Within PBEsol, Al₂Ga₂As₃Sb (space group Cmm2) is found to have a mean atomic volume of 24 A^3/atom.